r2SCAN+rVV10 run on BaAgP (space group P6_3/mmc) finished: average second-order on-site IFC of Ba atoms = 69 N/m, average second-order on-site IFC of Ag atoms = 66 N/m, average second-order on-site IFC of P atoms = 89 N/m
r2SCAN+rVV10 run on GaS (gallium(II) sulfide) (space group R-3m) finished: average second-order on-site IFC of Ga atoms = 170 N/m, average second-order on-site IFC of S atoms = 151 N/m
r2SCAN run on Fe5Co3 (space group Im-3m) finished: average second-order on-site IFC of Fe atoms = 199 N/m, average second-order on-site IFC of Co atoms = 196 N/m
r2SCAN run on BaY2F8 (BYF) (space group P4/mmm) finished: average second-order on-site IFC of Ba atoms = 115 N/m, average second-order on-site IFC of Y atoms = 240 N/m, average second-order on-site IFC of F atoms = 96 N/m